formula & space group & method & result \\
\hline
MgCdZn2O4 & Amm2 & DFT-PBEsol & unit cell volume 215.4 Å³; number of atoms in the cell 16; volume per atom 13.46 Å³ \\
monoclinic C6H12MnN8O2 & C2/c & r²SCAN+rVV10 & unit cell volume 1096 Å³; number of atoms in the cell 116 \\
trigonal SnAu5Ba2Cs & P3m1 & DFT-PBE & unit cell volume (9 atoms) 291.0 Å³ \\
rhombohedral Mn2SrBa2O8 & R-3m & DFT-HSE06 & unit cell volume (hexagonal axes) 589.6 Å³; number of atoms in the cell 39 \\
TiVO4 & Cm & r²SCAN+U & unit cell volume (Z = 2) 135.5 Å³ \\
S-phase Al2CuMg & - & DFT-r2SCAN & unit cell volume (16 atoms) 259.5 Å³; volume per atom 16.22 Å³ \\
monoclinic MoSnSe4 & P2/m & rev-vdW-DF2 & unit cell volume 141.0 Å³; number of formula units Z 1 \\
hexagonal MnCoSe3 & P6322 & r²SCAN+rVV10 & unit cell volume (Z = 2) 188.9 Å³; volume per atom 18.89 Å³ \\
monoclinic PbBaCs2Cl6 & P21/c & r²SCAN+rVV10 & unit cell volume (20 atoms) 731.8 Å³ \\
trigonal HgCdSTe & P3m1 & PET-MAD-S 1.6 (machine-learned potential) & unit cell volume 121.9 Å³; number of formula units Z 1; volume per atom 30.47 Å³ \\
orthorhombic Ir6Ti5Zr & Immm & DFT-r2SCAN & unit cell volume (24 atoms) 367.0 Å³ \\
monoclinic Al2Ca3As4 & C2/c & PET-MAD-S 1.6 (machine-learned potential) & unit cell volume (36 atoms) 872.2 Å³ \\
InBiSb2Se2Te4 & Pm & DFT-PBE & unit cell volume (10 atoms) 332.6 Å³; volume per atom 33.26 Å³ \\
trigonal niobium hemicarbide (Nb2C) & P-3m1 & r²SCAN+D4 & unit cell volume 42.15 Å³; number of formula units Z 1 \\
RuAg2S2F4 & C2/m & rev-vdW-DF2 & unit cell volume 270.3 Å³; number of formula units Z 2 \\
monoclinic La6CBi3 & P21/c & r²SCAN+rVV10 & unit cell volume 656.6 Å³; number of atoms in the cell 20 \\
rhombohedral Co3Ge2S2 & R-3m & DFT-r2SCAN & unit cell volume (hexagonal axes, 21 atoms) 285.2 Å³ \\
orthorhombic PtEuLi4 & Pmma & PBE+U & unit cell volume (12 atoms) 248.8 Å³ \\
monoclinic Ag2BaSiS2Te2 & C2 & DFT-HSE06 & unit cell volume 449.2 Å³; number of atoms in the cell 16 \\
triclinic MgCaP2Te3Se3 & P1 & r²SCAN+D3(BJ) & unit cell volume (10 atoms) 285.2 Å³ \\
orthorhombic InNaOS & Pmm2 & DFT-PBE & unit cell volume (4 atoms) 84.92 Å³ \\
Zr2Co2Cu & C2/c & DFT-PBEsol & unit cell volume 298.1 Å³; number of atoms in the cell 20; volume per atom 14.91 Å³ \\
trigonal K2CsI3 & P-3m1 & PET-OMat-S (machine-learned potential) & unit cell volume (6 atoms) 305.1 Å³ \\
cubic NiPtSi & F-43m & DFT-r2SCAN & unit cell volume (12 atoms) 172.4 Å³ \\